Computed values

Within PET-OMat-S (machine-learned potential), LiCaBi [P63/mmc] is found to have a volume of the conventional unit cell (6 atoms) of 158.9 Å³.
Ta6Nb3Tl3N4 [P6_3/mcm] was studied in PBEsol, where its volume of the conventional unit cell (Z = 4) equals 984.3 Å³.
Within PBE, La2Ir2I [P6_3/mmc] is found to have a volume of the conventional unit cell (Z = 2) of 293.2 Å³.
Li3Hg2In3Se3S5 [P1] was studied in r2SCAN, where its volume of the conventional unit cell equals 397.4 Å³ and its number of formula units Z equals 1.
Within PET-OMAD-S (machine-learned potential), Ga2AlNAs2 [I-4m2] is found to have a volume of the conventional unit cell (Z = 2) of 220.6 Å³.
rock-salt scandium phosphide was studied in PBE, where its volume of the conventional unit cell (8 atoms) equals 150.2 Å³.
Within r2SCAN, ordered Ti0.5Zr0.5N [P-6m2] is found to have a volume of the conventional unit cell of 43.14 Å³ and a number of atoms in the cell of 4.
Within HSE06, MgNb2O4 [Pbcm] is found to have a volume of the conventional unit cell (28 atoms) of 314.4 Å³.